DFT results

| formula | symmetry | theory | energy of formation [eV per atom] | measured |
|---|---|---|---|---|
| cubic NaRb2SbCl6 | Fm-3m, cubic | r2SCAN+rVV10 | -1.80 | - |
| Sr$_2$CuCoO$_4$ | #132 | r2SCAN | -1.97 | - |
| BaCa$_2$Cd$_5$Zn | #12 | r2SCAN | -0.34 | - |
| Zr$_2$MnN | #63 | r2SCAN+rVV10 | -1.03 | - |
| MgMoBe$_4$ | #216 | r2SCAN | 0.10 | - |
| zincblende CuCl | - | r2SCAN | -0.55 | formation enthalpy -137 kJ/mol (298 K) |
| Pd$_2$CuBe | #225 | PBEsol | -0.36 | - |
| In2AlPSb2 | I-4m2 | PBE | -0.15 | - |